DFT (r2SCAN) gives Al4Cu2Y (space group Pnma, no. 62) an Y 4d contribution to N(EF) in states per eV per Y atom of 0.57, a Cu 3d contribution to N(EF) in states per eV per Cu atom of 0.058 and an Al 3p contribution to N(EF) in states per eV per Al atom of 0.22.

DFT (r2SCAN) gives AlAgPd6 (space group P4/mmm, no. 123) a Pd 4d contribution to N(EF) in states per eV per Pd atom of 1.02, an Ag 4d contribution to N(EF) in states per eV per Ag atom of 0.12 and an Al 3p contribution to N(EF) in states per eV per Al atom of 0.20.

r2SCAN+rVV10 gives BiPd5Se2 (space group I4/mmm, no. 139) a Pd 4d contribution to N(EF) in states per eV per Pd atom of 0.38, a Bi 6s contribution to N(EF) in states per eV per Bi atom of 0.037, a Bi 6p contribution to N(EF) in states per eV per Bi atom of 0.41 and a Se 4p contribution to N(EF) in states per eV per Se atom of 0.59.

DFT (r2SCAN) predicts that Mg4LaSi2 (space group P42/mnm, no. 136) has a La 5d contribution to N(EF) in states per eV per La atom of 0.91, a La 4f contribution to N(EF) in states per eV per La atom of 0.088 and a Si 3p contribution to N(EF) in states per eV per Si atom of 0.19.

DFT (r2SCAN) gives Zn9Pd2Sr3 (space group Immm, no. 71) a Sr 4d contribution to N(EF) in states per eV per Sr atom of 0.69, a Pd 4d contribution to N(EF) in states per eV per Pd atom of 0.18 and a Zn 3d contribution to N(EF) in states per eV per Zn atom of 0.007.

r2SCAN+rVV10 predicts that Pu3ThK4Se8 (space group R-3m, no. 166) has a Th 6d contribution to N(EF) in states per eV per Th atom of 0.11, a Th 5f contribution to N(EF) in states per eV per Th atom of 0.11, a Pu 6d contribution to N(EF) in states per eV per Pu atom of 0.16, a Pu 5f contribution to N(EF) in states per eV per Pu atom of 2.80 and a Se 4p contribution to N(EF) in states per eV per Se atom of 0.024.

DFT (r2SCAN) gives CuAg12Au5 (space group C2/m) a Cu 3d contribution to N(EF) in states per eV per Cu atom of 0.073, an Ag 4d contribution to N(EF) in states per eV per Ag atom of 0.037 and an Au 5d contribution to N(EF) in states per eV per Au atom of 0.060.

DFT (r2SCAN) gives ordered Sr1.5Ca1.5Zn2 (space group Amm2, no. 38) a Sr 4d contribution to N(EF) in states per eV per Sr atom of 1.05, a Ca 3d contribution to N(EF) in states per eV per Ca atom of 0.71 and a Zn 3d contribution to N(EF) in states per eV per Zn atom of 0.005.

DFT (r2SCAN) gives CoFeZr6 (space group Amm2, no. 38) a Zr 4d contribution to N(EF) in states per eV per Zr atom of 0.77, a Fe 3d contribution to N(EF) in states per eV per Fe atom of 0.50 and a Co 3d contribution to N(EF) in states per eV per Co atom of 0.50.

DFT (r2SCAN) predicts that PtIrTi6 (space group Pm-3, no. 200) has a Ti 3d contribution to N(EF) in states per eV per Ti atom of 0.78, an Ir 5d contribution to N(EF) in states per eV per Ir atom of 0.24 and a Pt 5d contribution to N(EF) in states per eV per Pt atom of 0.14.

DFT (r2SCAN) gives PdIrTe3 (space group Cmc21) a Pd 4d contribution to N(EF) in states per eV per Pd atom of 0.62, an Ir 5d contribution to N(EF) in states per eV per Ir atom of 0.71, a Te 5s contribution to N(EF) in states per eV per Te atom of 0.085 and a Te 5p contribution to N(EF) in states per eV per Te atom of 0.51.

DFT (r2SCAN) gives Rh6SrSe8 (space group R-3, no. 148) a Sr 4d contribution to N(EF) in states per eV per Sr atom of 0.094, a Rh 4d contribution to N(EF) in states per eV per Rh atom of 0.65 and a Se 4p contribution to N(EF) in states per eV per Se atom of 0.29.